Compound  Space group  Theory  Elastic tensor component C11 [GPa]  Elastic tensor component C12 [GPa]  Elastic tensor component C13 [GPa]  Elastic tensor component C22 [GPa]  Elastic tensor component C23 [GPa]  Elastic tensor component C33 [GPa]
monoclinic O6Sb2U  #12  r²SCAN+rVV10  93.1  46.7  25.0  194  7.0  59.9